r2SCAN+rVV10 gives a rhombohedral Pd$_{20}$Te$_7$(01-12)/perovskite YScO$_3$(001) junction (remark: this method failed a lab check: work of separation) an interfacial work of separation of 1.19 J m⁻².